According to r2SCAN, Ag6InSb (space group P4/mmm, #123) has a mean atomic volume of 18.9 Å³ per atom.